Simulation summary

1. PbCuAsS3 [No. 31]: r2SCAN+rVV10 cell volume V (Z = 4) 537.1 Å³
2. Pb2Hg2STe3 [No. 156]: r2SCAN unit cell volume (8 atoms) 300.2 Å³